When monoclinic Ba4PbBi5 (C2/m, #12) is calculated with a calculation of the electrons' pair interaction (RPA screening on LDA's bands), the screened Coulomb repulsion μ is 0.26.